Task: estimate the r2SCAN+rVV10 result for SeTe₃W₂ in Pm.
Answer: vibrational free energy (50 K) 27 meV/atom, vibrational free energy (100 K) 22 meV/atom, vibrational free energy (200 K) 1 meV/atom, vibrational free energy (298 K) -32 meV/atom, vibrational free energy (600 K) -175 meV/atom and vibrational free energy (1000 K) -425 meV/atom

Task: estimate the r2SCAN+U result for FeNi₂O₁₂P₃Sr in Imma.
Answer: vibrational free energy (50 K) 88 meV/atom, vibrational free energy (100 K) 87 meV/atom, vibrational free energy (200 K) 79 meV/atom, vibrational free energy (298 K) 66 meV/atom, vibrational free energy (600 K) -7 meV/atom and vibrational free energy (1000 K) -156 meV/atom

Q: What does r²SCAN give for matlockite-type ClOPr?
A: The vibrational free energy (50 K) is 44 meV/atom, the vibrational free energy (100 K) is 41 meV/atom, the vibrational free energy (200 K) is 26 meV/atom, the vibrational free energy (298 K) is 1 meV/atom, the vibrational free energy (600 K) is -114 meV/atom and the vibrational free energy (1000 K) is -325 meV/atom.

Task: estimate the r²SCAN result for AlCu₂InS₂Se₂ in P1.
Answer: vibrational free energy (50 K) 35 meV/atom, vibrational free energy (100 K) 30 meV/atom, vibrational free energy (200 K) 11 meV/atom, vibrational free energy (298 K) -19 meV/atom, vibrational free energy (600 K) -151 meV/atom and vibrational free energy (1000 K) -386 meV/atom

Q: What does r²SCAN give for ZnInPS in R3m?
A: The vibrational free energy (50 K) is 37 meV/atom, the vibrational free energy (100 K) is 33 meV/atom, the vibrational free energy (200 K) is 15 meV/atom, the vibrational free energy (298 K) is -13 meV/atom, the vibrational free energy (600 K) is -140 meV/atom and the vibrational free energy (1000 K) is -368 meV/atom.

Q: What does r²SCAN give for pyrochlore Hg₂O₇Sb₂?
A: The vibrational free energy (50 K) is 62 meV/atom, the vibrational free energy (100 K) is 60 meV/atom, the vibrational free energy (200 K) is 48 meV/atom, the vibrational free energy (298 K) is 29 meV/atom, the vibrational free energy (600 K) is -67 meV/atom and the vibrational free energy (1000 K) is -250 meV/atom.

Task: estimate the r²SCAN result for Co₇Nb₂ in Fmmm.
Answer: vibrational free energy (50 K) 35 meV/atom, vibrational free energy (100 K) 32 meV/atom, vibrational free energy (200 K) 16 meV/atom, vibrational free energy (298 K) -10 meV/atom, vibrational free energy (600 K) -133 meV/atom and vibrational free energy (1000 K) -356 meV/atom

Q: What does r²SCAN give for CaZn(CO3)2 in R-3?
A: The vibrational free energy (50 K) is 102 meV/atom, the vibrational free energy (100 K) is 101 meV/atom, the vibrational free energy (200 K) is 93 meV/atom, the vibrational free energy (298 K) is 78 meV/atom, the vibrational free energy (600 K) is 3 meV/atom and the vibrational free energy (1000 K) is -145 meV/atom.

Task: estimate the r²SCAN result for GeMg₄Sn in R3̄m.
Answer: vibrational free energy (50 K) 33 meV/atom, vibrational free energy (100 K) 30 meV/atom, vibrational free energy (200 K) 13 meV/atom, vibrational free energy (298 K) -15 meV/atom, vibrational free energy (600 K) -143 meV/atom and vibrational free energy (1000 K) -371 meV/atom

Q: What does r²SCAN give for SrMg2Al2N4 in Cm?
A: The vibrational free energy (50 K) is 78 meV/atom, the vibrational free energy (100 K) is 77 meV/atom, the vibrational free energy (200 K) is 70 meV/atom, the vibrational free energy (298 K) is 58 meV/atom, the vibrational free energy (600 K) is -14 meV/atom and the vibrational free energy (1000 K) is -164 meV/atom.

Task: estimate the r²SCAN result for B₂Co₂La in I4/mmm.
Answer: vibrational free energy (50 K) 62 meV/atom, vibrational free energy (100 K) 60 meV/atom, vibrational free energy (200 K) 50 meV/atom, vibrational free energy (298 K) 32 meV/atom, vibrational free energy (600 K) -61 meV/atom and vibrational free energy (1000 K) -239 meV/atom

Q: What does r2SCAN+U give for A-site-ordered perovskite Co₄Cu₃O₁₂Y?
A: The vibrational free energy (50 K) is 79 meV/atom, the vibrational free energy (100 K) is 78 meV/atom, the vibrational free energy (200 K) is 73 meV/atom, the vibrational free energy (298 K) is 61 meV/atom, the vibrational free energy (600 K) is -9 meV/atom and the vibrational free energy (1000 K) is -155 meV/atom.

Task: estimate the r²SCAN result for BaGeNi in Pnma.
Answer: vibrational free energy (50 K) 24 meV/atom, vibrational free energy (100 K) 18 meV/atom, vibrational free energy (200 K) -8 meV/atom, vibrational free energy (298 K) -45 meV/atom, vibrational free energy (600 K) -202 meV/atom and vibrational free energy (1000 K) -469 meV/atom

Task: estimate the r²SCAN result for CeCo4B4-type B₄Rh₄Y.
Answer: vibrational free energy (50 K) 54 meV/atom, vibrational free energy (100 K) 52 meV/atom, vibrational free energy (200 K) 40 meV/atom, vibrational free energy (298 K) 19 meV/atom, vibrational free energy (600 K) -82 meV/atom and vibrational free energy (1000 K) -274 meV/atom

Q: What does r2SCAN+rVV10 give for BiNF3 in C2/c?
A: The vibrational free energy (50 K) is 50 meV/atom, the vibrational free energy (100 K) is 45 meV/atom, the vibrational free energy (200 K) is 26 meV/atom, the vibrational free energy (298 K) is -3 meV/atom, the vibrational free energy (600 K) is -133 meV/atom and the vibrational free energy (1000 K) is -362 meV/atom.

Task: estimate the r2SCAN+U result for FeMg₂O₆Sb in R3.
Answer: vibrational free energy (50 K) 73 meV/atom, vibrational free energy (100 K) 72 meV/atom, vibrational free energy (200 K) 66 meV/atom, vibrational free energy (298 K) 54 meV/atom, vibrational free energy (600 K) -19 meV/atom and vibrational free energy (1000 K) -172 meV/atom